formula & space group & method & result \\
\hline
C$_{18}$H$_{22}$Cl$_4$N$_6$O$_4$Pt & P-1, No. 2 & r2SCAN+rVV10 & effective mass of electrons at an angle of 10° to [1−11] 9.2 m₀; effective electron mass along a direction 23° from [010] 20 m₀ \\
AgBrCl$_2$ & R-3m, No. 166 & r2SCAN+rVV10 & m$_e$* (∥ ab) 1.0 m₀; electron effective mass along the c axis 0.21 m₀ \\